{"formula": "Ho3Tm2S6", "sg": "C2/m", "xc": "r²SCAN", "cell volume [Å³]": 481.6, "number of atoms in the cell": 22, "volume per atom [Å³]": 21.89}
{"formula": "ErCrO4", "sg": "I4_122", "xc": "r²SCAN+U", "unit cell volume (24 atoms) [Å³]": 307.4}
{"formula": "tetragonal CsAuCl3 perovskite", "sg": "I4/mmm", "xc": "r²SCAN+D4", "cell volume [Å³]": 597.6, "number of atoms in the cell": 20, "volume per atom [Å³]": 29.88}
{"formula": "YPt3B", "sg": "Pm-3m", "xc": "PET-OMat-S (machine-learned potential)", "cell volume V [Å³]": 81.54, "number of formula units Z": 1, "volume per atom [Å³]": 16.31}
{"formula": "zinc blende InSb", "xc": "WC", "volume of the conventional unit cell [Å³]": 276.5, "number of formula units Z": 4}
{"formula": "LaInTe", "sg": "P4/nmm", "xc": "HISS", "unit cell volume (Z = 2) [Å³]": 186.6, "volume per atom [Å³]": 31.10}
{"formula": "BaTi2O5", "sg": "Pnma", "xc": "r²SCAN", "cell volume V [Å³]": 440.6, "number of formula units Z": 4}
{"formula": "B2 ZnPd", "sg": "Pm-3m", "xc": "GGA-PBE", "unit cell volume [Å³]": 28.95, "number of formula units Z": 1}